Calculated properties

Mg3NiO4 (magnesium nickel oxide) in No. 221 (+3% uniaxial strain along [110]) was studied in MACE-MPA-0+D3(BJ) (machine-learned potential), where its volume per atom equals 9.5 Å^3/atom. Within r²SCAN+rVV10, C13H19NO2 in No. 2 is found to have a density-of-states mass of conduction electrons of 9.3 m₀, a N_c at 300 K of 7.1e+20 cm^-3, a splitting between the lowest and second-lowest conduction bands of 0.01 eV, an effective hole mass of 20 m₀, a hole DOS effective mass of 10 m₀ and a N_v at 300 K of 8.3e+20 cm^-3. Within r²SCAN with spin–orbit coupling, electrons in BaUSi2O8 in Cmcm (remark: The electrons are so heavy that they may hop rather than move in bands, which the calculation assumes) is found to have a Seebeck coefficient at 300 K and a carrier concentration of 1e+18 cm⁻³ of -792 μV K⁻¹, a Seebeck coefficient at 300 K and a carrier concentration of 1e+19 cm⁻³ of -594 μV K⁻¹, a Seebeck coefficient at 300 K and a carrier concentration of 1e+20 cm⁻³ of -394 μV K⁻¹ and a Seebeck coefficient at 300 K and a carrier concentration of 1e+21 cm⁻³ of -189 μV K⁻¹. A (112) slab of Pr5Si3 (praseodymium silicide) in No. 140 was studied in DFT (r2SCAN), where its surface energy per unit area equals 0.98 J m-2. CoZnGe (cobalt zinc germanide) in No. 129 was studied in DFT (r2SCAN), where its minimum cobalt–germanium bond distance d_min equals 2.40 Å and its minimum zinc–germanium bond distance d_min equals 2.52 Å. Within DFT (r2SCAN), Fe3Zn5 intermetallic in No. 65 is found to have a volumetric mass density of 8.01 g/cm³, a decomposition energy (negative if stable) of 18 meV/atom, a cohesive energy per atom of 2.68 eV/atom and a total density of states (TDOS) at E_F of 0.33 per eV per atom. Within r²SCAN+rVV10 with HSE06 band edges, tetragonal AlInAs2(112) [zincblende (110)] on top of tetragonal AlGaAs2(112) [zincblende (110)], coincidence cell 2 (remark: not checked against measurements) is found to have a VBO (AlInAs2 − AlGaAs2) of 0.13 eV and a CBO (AlInAs2 − AlGaAs2) of -0.23 eV. ScZnRhO4 (scandium zinc rhodium oxide) in No. 74 (+0.75% biaxial strain in the (100) plane) was studied in DFT (r2SCAN), where its lowest optical-branch frequency at the BZ center (negative for an imaginary mode) equals 123.1 cm-1. Within DFT (r2SCAN), Mg2VSbO6 in R3 is found to have a vibrational Helmholtz energy A_vib at 50 K of 73 meV/atom, a vibrational Helmholtz energy A_vib at 100 K of 72 meV/atom, a vibrational Helmholtz energy A_vib at 200 K of 67 meV/atom, a vibrational Helmholtz energy A_vib at 298 K of 54 meV/atom, a vibrational Helmholtz energy A_vib at 600 K of -18 meV/atom and a vibrational Helmholtz energy A_vib at 1000 K of -169 meV/atom. Within r²SCAN+rVV10, amorphous Hf71Al19Zr10 oxide (remark: a learned potential made the glass; this method failed its lab check; its conductivities tend to be low) is found to have a κ_AF at 300 K of 0.844 W/(m·K) and an α(300 K) of 0.335 mm²/s. Within DFT-PBEsol, the (110) surface of TiVCrMn in P4mm (10.2 Å film) is found to have a surface energy per unit area of 2.96 J m-2. Within hybrid DFT (HSE06), nitrogen incorporated on the sulfur sublattice (N(S)) in sulvanite Cu3VS4 is found to have a (-/0) defect level above the top of the valence band of 0.65 eV and a (-/0) defect level below the bottom of the conduction band of 1.38 eV. Within DFT (r2SCAN), CrCuAl2 intermetallic in No. 123 is found to have a plasma frequency ω_p of 3.69 eV, an RMS Fermi velocity of 3.91 ×10⁵ m/s, a ρλ of 14.9 ×10⁻¹⁶ Ω m², a smallest intraband plasma frequency of 3.60 eV, a maximum plasma energy ħω_p of 3.86 eV and a product of resistivity and electron mean free path along the most favourable axis of 14.6 ×10⁻¹⁶ Ω m². Within PBEsol, harmonic, V3Ru5CuGe (vanadium ruthenium copper germanide) in No. 160 (element: Ge) is found to have a single-axis r.m.s. vibration amplitude of germanium at 298 K calculated with the PBEsol functional of 0.063 Å. Within hybrid DFT (HSE06), Zn2GeSiN4 in No. 121 (-3% uniaxial strain along [001]) is found to have a calculated E_g of 3.33 eV. Ta6Cr3Fe3C2 in Imm2 was studied in DFT (r2SCAN), where its calculated E_g equals 0.00 eV. Within DFT (r2SCAN), CaMg3In2 intermetallic in No. 12 is found to have a 44 component of the elastic stiffness tensor in Voigt notation of 22.9 GPa, a 55 component of the elastic stiffness tensor in Voigt notation of 16.6 GPa, a 66 component of the elastic stiffness tensor in Voigt notation of 29.6 GPa, a 15 component of the elastic stiffness tensor in Voigt notation of 1.5 GPa, a 25 component of the elastic stiffness tensor in Voigt notation of -1.8 GPa and a 35 component of the elastic stiffness tensor in Voigt notation of 9.3 GPa. Within r²SCAN+rVV10, Ra6Se5S in No. 12 is found to have a heat of formation of -2.25 eV/atom. Within DFT (r2SCAN), the (001) surface of BaB3C2N in C2 is found to have a vacuum work function of 2.08 eV. Within DFT (r2SCAN), parkerite-type Rh3Bi2S2 is found to have an average QTAIM charge of Rh of -0.11 e, an average QTAIM charge of Bi of 0.71 e and an average QTAIM charge of S of -0.54 e. NiRhB in F-43m was studied in DFT (r2SCAN), where its ε″ (interband, 3 eV) equals 9.6 and its ε″ (interband, 5 eV) equals 10. V8Au intermetallic in No. 139 (+2% biaxial strain in the (001) plane, other dimensions held) was studied in DFT-PBEsol, where its lowest optical-branch frequency at the BZ center (negative for an imaginary mode) equals 105.2 cm-1. Within DFT (r2SCAN), PdAg intermetallic in No. 59 is found to have an ε″ (interband, 0.5 eV) of 37, an ε″ (interband, 0.75 eV) of 26, an ε″ (interband, 1 eV) of 24, an ε″ (interband, 1.25 eV) of 24, an ε″ (interband, 1.5 eV) of 22 and an ε″ (interband, 2 eV) of 17. Within DFT (r2SCAN), a (010) slab of double perovskite Ca2InNbO6 (outermost layer O, subsurface O and Ca) is found to have a height of occupied surface states above the valence-band maximum (VBM) of 0.94 eV, a surface LUMO depth below the bulk conduction band minimum of 0.10 eV and a direction-averaged surface stress (tensile positive) of 0.4 N/m.